First-principles data

Calculations on Sr2SiO4 (I4/mmm) with SevenNet-0 (machine-learned potential) yield a volume of the unit cell of 172.0 Å³ and a number of formula units Z of 2.
With DFT (r2SCAN), we obtain for Y2ZnGeO6 (P21/c) a conventional cell volume of 221.6 Å³ and a number of formula units Z of 2.
With r²SCANh, we obtain for Cu$_{4}$Mg$_{8}$Al$_{3}$SiSe$_{16}$ (P1) a unit-cell volume of 1524 Å³ and a number of atoms in the cell of 64.
Calculations on Na2Li2SrBi2 (R-3m) with r²SCAN+rVV10 yield a unit cell volume (hexagonal axes, 21 atoms) of 581.1 Å³.
Calculations on CdInPd$_{3}$Si (R3m) with DFT (r2SCAN) yield a cell volume V (hexagonal axes, 18 atoms) of 299.5 Å³ and a volume per atom of 16.64 Å³.
Calculations on SrNiSi$_{3}$ (I4mm) with DFT (r2SCAN) yield a cell volume (10 atoms) of 170.1 Å³ and a volume per atom of 17.01 Å³.
With rev-vdW-DF2, we obtain for gold(III) chloride (AuCl$_{3}$) (P2$_{1}$/c) a unit cell volume of 421.3 Å³ and a number of formula units Z of 4.
Calculations on ordered In$_{0.25}$Al$_{0.75}$As (Amm2) with PET-OMat-S+D3(BJ) (machine-learned potential) yield a unit cell volume of 385.5 Å³ and a number of atoms in the cell of 16.
With DFT (PBEsol), we obtain for Ti5MoC6 (C2/m) a volume of the unit cell of 237.9 Å³ and a number of formula units Z of 2.
Calculations on Ni$_{2}$NCl (P3m1) with DFT (PBEsol) yield a unit-cell volume of 51.09 Å³ and a number of atoms in the cell of 4.
Calculations on AlBAs$_{2}$ (R3m) with r²SCAN+D3(BJ) yield a volume of the conventional unit cell (hexagonal axes, Z = 6) of 431.4 Å³.
With SevenNet-0 (machine-learned potential), we obtain for WFe$_{3}$Si$_{2}$ (P4/mmm) (remark: doubtful: it relaxed to a cell whose proportions differ from the given one's by over 8%) a volume of the unit cell of 69.55 Å³ and a number of atoms in the cell of 6.
Calculations on BeZnGe$_{2}$As$_{4}$ (I$\bar{4}$) with PET-MAD-S 1.6+D3(BJ) (machine-learned potential) yield a unit cell volume (Z = 2) of 333.8 Å³.
Calculations on SnGeSeTe (R3m) with MACE-MPA-0 (machine-learned potential) yield a conventional cell volume (hexagonal axes, 12 atoms) of 343.5 Å³.
Calculations on Al$_{3}$InS$_{4}$F$_{4}$ (P3m1) with r²SCAN+D3(BJ) yield a unit-cell volume of 235.7 Å³ and a number of formula units Z of 1.
With DFT (r2SCAN), we obtain for La4N2Te3 (C2/m) a unit-cell volume (18 atoms) of 527.2 Å³.
Calculations on KYI$_{3}$ (P6$_{3}$) with r²SCAN+rVV10 yield a unit-cell volume (Z = 2) of 408.8 Å³.
Calculations on NbSiC2 (R3m) with DFT (r2SCAN) yield a volume of the conventional unit cell (hexagonal axes) of 147.6 Å³ and a number of formula units Z of 3.
Calculations on Cs$_{2}$Mg$_{2}$Br$_{3}$I$_{3}$ (P$\bar{6}$m2) with RPBE yield a unit cell volume of 448.2 Å³, a number of formula units Z of 1 and a volume per atom of 44.82 Å³.
Calculations on NaBaAgVSe$_{4}$ (I$\bar{4}$) with HISS yield a unit-cell volume of 436.8 Å³, a number of atoms in the cell of 16 and a volume per atom of 27.30 Å³.
Calculations on In$_{3}$AlGa$_{2}$Sb$_{6}$ (P31m) with DFT (LDA) yield a cell volume of 367.1 Å³ and a number of atoms in the cell of 12.
Calculations on Zr2SiC (P63/mmc) with SG4 yield a unit cell volume of 126.1 Å³, a number of formula units Z of 2 and a volume per atom of 15.76 Å³.
With r²SCAN+rVV10, we obtain for Pt2SnBi (Pmmn) a cell volume V of 171.0 Å³, a number of formula units Z of 2 and a volume per atom of 21.38 Å³.
With DFT (r2SCAN), we obtain for CuSc$_{2}$O$_{4}$ (C2/c) a cell volume V of 683.2 Å³ and a number of atoms in the cell of 56.
Calculations on LiBaTmTe$_{3}$ (Cmcm) with r²SCAN+rVV10 yield a conventional cell volume (24 atoms) of 751.2 Å³.
Calculations on Ta$_{3}$Al$_{3}$C$_{5}$ (P6$_{3}$/mmc) with DFT (PBEsol) yield a volume of the unit cell of 243.0 Å³ and a number of formula units Z of 2.
Calculations on PtAg6 (I4/mmm) with DFT (PBEsol) yield a conventional cell volume (Z = 2) of 228.7 Å³ and a volume per atom of 16.34 Å³.
With DFT (PBEsol), we obtain for La$_{2}$Rh$_{2}$Ag (P2/m) (remark: doubtful: it relaxed to a cell whose proportions differ from the given one's by over 8%) a volume of the unit cell of 113.9 Å³ and a number of atoms in the cell of 5.
With MACE-MPA-0 (machine-learned potential), we obtain for 2H-AuAlO$_{2}$ a conventional cell volume of 92.29 Å³, a number of atoms in the cell of 8 and a volume per atom of 11.54 Å³.
With DFT (r2SCAN), we obtain for nickel hydride (NiH) (P6$_{3}$/mmc) a cell volume V (Z = 2) of 24.88 Å³.
Calculations on CsPN$_{2}$ (Fd$\bar{3}$m) with hybrid DFT (HSE06) yield a conventional cell volume (Z = 8) of 437.6 Å³ and a volume per atom of 13.68 Å³.
Calculations on AuIn (R$\bar{3}$m) with DFT (PBEsol) yield a unit cell volume (hexagonal axes, Z = 3) of 129.1 Å³.